Na3ScF6 in P21/c, S on F's site, site 4e at 0.25 0.71 0.42 by r2SCAN with HSE06 band edges (remark: further charges may be stable) => ZPL position for hole capture by a center of charge -1 4.97 eV, lattice relaxation energy for hole capture by the -1 charge state 1.71 eV, avg. phonon energy (h⁺ capture at q = -1) 46 meV, lower limit of the Huang-Rhys parameter for hole capture at q = -1 36.9, classical barrier ΔEb for non-radiative hole capture in the -1 charge state 1.55 eV, luminescence band maximum for radiative capture of a hole by the defect with charge -1 3.26 eV
Be13Er in Fm-3c, #226 by r2SCAN => electrical resistivity at 300 K 14.0 μΩ·cm
Zn3Cd2MgS6 in P3m1, #156, +1% (11-20) biaxial strain by evGW@r2SCAN => computed minimum direct band gap 2.959 eV
Ta3SBr7 in Cm, #8, Se atom occupying a Br lattice site, 4b position, fractional coordinates 0.18, 0.25, 0.27 by r2SCAN+rVV10 with HSE06 band edges => ZPL position for hole capture by a center of charge -1 0.93 eV, lattice relaxation energy for hole capture by the -1 charge state 0.20 eV, avg. phonon energy (h⁺ capture at q = -1) 26 meV, lower limit of the Huang-Rhys parameter for hole capture at q = -1 7.7, classical barrier ΔEb for non-radiative hole capture in the -1 charge state 0.68 eV, luminescence band maximum for radiative capture of a hole by the defect with charge -1 0.73 eV
TiGe2O6 in C2/c, #15, (110)-oriented surface by r2SCAN+rVV10 => surface IP 7.94 eV
GaNiIrFe in F-43m, #216 by PBEsol => atomic volume 12.6 Å^3/atom
Bi2Cu2O2SeS in P4mm by r2SCAN + spin-orbit coupling => spin-splitting energy ΔE (VB) 77 meV, conduction-band spin splitting 6 meV, spin-splitting coefficient αCB 0.36 eV Å
corundum-type Ta2Mg4O9, Ta interstitial by DD-RSH-CAM => (+/0) thermodynamic transition level above the valence band edge 6.12 eV, (+/0) thermodynamic transition level below the conduction band edge 1.75 eV, (0/-) thermodynamic transition level above the valence band edge 6.46 eV, (0/-) thermodynamic transition level below the conduction band edge 1.41 eV